Calculated properties

- KNaTl₂Cl₄ [P2/m]: r²SCAN frequency of the lowest Γ-point optical mode (negative values denote imaginary frequencies) 29.34 cm^-1, direction-averaged optical dielectric constant 3.109, mean long-wavelength refractive index 1.763
- Ba2GaGeAs [Pmmn]: HSE06 computed Eg (direct) 0.54 eV, computed band-gap energy (incl. SOC) 0.11 eV, computed min. direct gap (incl. SOC) 0.52 eV
- CdAlSbS [R3m]: r2SCAN+rVV10 computed Eg 0.64 eV
- SnCSi [Imm2], biaxial ε∥ = +2.4%, (001) plane: HSE06 computed Eg 0.00 eV
- TbInO3 [P63cm], on the r2SCAN structure: HSE06 (remark: 4f levels left out) computed Eg 3.52 eV
- ordered CaMg₀.₅Zn₀.₅ [Cmcm]: r²SCAN volumetric mass density 2.52 g/cm^3, ΔE vs. competing phases 11 meV atom⁻¹, E_coh 2.00 eV/atom, electronic density of states at the Fermi level N(EF) 0.71 per eV per atom
- Ba₂CaB₂Se₆ [C2/m]: N12 atomic volume 27.0 Å^3/atom
- BaNi₅Sb₃ [Cmcm]: r²SCAN electric field gradient Vzz at Ba -3.05 ×10²¹ V/m², EFG asymmetry parameter η at the Ba site 0.62, unsigned quadrupole coupling constant (QCC) of Ba 17.4 MHz, highest-frequency Ba NQR line 9.25 MHz
- Nb4Mn2In5 [P2/m]: r²SCAN electric field gradient Vzz at Mn -3.88 ×10²¹ V/m², EFG asymmetry parameter η at the Mn site 0.56, unsigned quadrupole coupling constant (QCC) of Mn 31.0 MHz, highest-frequency Mn NQR line 8.82 MHz
- Hf₆Zn₅Ga [Immm]: r²SCAN average Hf Bader charge 1.04 e, average Zn Bader charge -0.99 e, average Ga Bader charge -1.29 e
- K₄Er₃ScO₈ [R-3m], Ba dopant on a K site (Ba_K), site 9e, (x, y, z) = (0.5, 0, 0), μ limit with the lowest defect E_form: r2SCAN with HSE06 band edges (remark: further charges may be stable) formation energy in the +1 charge state with the Fermi level at the valence band maximum -3.03 eV
- BaAuP [P6₃/mmc], holes: r2SCAN with spin–orbit coupling (remark: The undoped crystal's own electrons and holes change the coefficient by 10 μV/K or more up to 10²⁰ per cm³ at 300 K, up to 10²⁰ at 600 K and up to 10²⁰ at 900 K, and the second set's often at heavier doping and lower temperature too. Those values, of which some even have their sign reversed, hang on the overlap, and on giving electrons and holes the same relaxation time. r2SCAN can close a real gap) 900 K Seebeck coefficient when doped to 1e+18 carriers per cubic centimeter -32 μV K⁻¹, 900 K Seebeck coefficient when doped to 1e+19 carriers per cubic centimeter -30 μV K⁻¹, 900 K Seebeck coefficient when doped to 1e+20 carriers per cubic centimeter -11 μV K⁻¹, 900 K Seebeck coefficient when doped to 1e+21 carriers per cubic centimeter 69 μV K⁻¹
- VFe₂Co [P4/mmm]: r2SCAN with spin–orbit coupling V orbital magnetic moment (spin quantization axis along c) -0.022 μB, Co orbital magnetic moment (spin quantization axis along c) 0.059 μB, orbital moment μL of V for spins parallel to the a axis -0.021 μB, orbital moment μL of Co for spins parallel to the a axis 0.060 μB
- Mn₃FePt₂ [P4/mmm]: MACE-MPA-0 (machine-learned potential) polycrystalline shear modulus in the Voigt-Reuss-Hill approximation 69.39 GPa, isotropic Young's modulus in the Voigt–Reuss–Hill (VRH) scheme 183.3 GPa, C11 220.6 GPa, C12 118.6 GPa, C13 162.6 GPa, C33 220.5 GPa
- β-Si₃N₄, In dopant on a Si site (In_Si), under the most favorable growth conditions for the defect: r2SCAN with HSE06 band edges (remark: further charges may be stable) formation energy in the 0 charge state with the Fermi level at the valence band maximum 4.28 eV, formation energy in the -1 charge state with the Fermi level at the valence band maximum 5.33 eV
- CrAu₈Zn₂ [C2/m]: r²SCAN site-projected magnetic moment of Cr 3.77 μB